r2SCAN meta-GGA run on InSc3N4 (R3m), +1.2% biaxial strain in the (0001) plane finished: out-of-plane strain ε_⊥ for the (0001) orientation = -0.948 %
r2SCAN meta-GGA run on Ge3Si2 (R-3m), +1.5% biaxial strain in the (0001) plane finished: out-of-plane strain ε_⊥ for the (0001) orientation = -0.508 %
HSE06 hybrid DFT run on NaLi3Au4Br8 (R-3m), +2.4% biaxial strain in the (0001) plane finished: out-of-plane strain ε_⊥ for the (0001) orientation = -0.781 %
r2SCAN meta-GGA run on In5GaSb5As (P3m1, #156), (0001) biaxial strain, ε = +1.5% finished: out-of-plane strain ε_⊥ for the (0001) orientation = -0.955 %
HSE06 hybrid DFT run on Sc2YAl2N5 (R3m, #160), (0001) biaxial strain, ε = +3% finished: out-of-plane strain ε_⊥ for the (0001) orientation = -1.093 %
r2SCAN meta-GGA run on Hg7Se5Te2 (R3m, #160), (0001) biaxial strain, ε = +0.75% finished: out-of-plane strain ε_⊥ for the (0001) orientation = -0.639 %